Crystal	Space group	Theory	Energy relative to the Cccm structure [meV/atom]
Ta	Fm-3m	RPA@r²SCAN	124.7